{"compound": "PdRbCsSi₂", "space_group": "P3m1", "method": "DFT (r2SCAN)", "unit cell volume [Å³]": 215.7, "number of formula units Z": 1}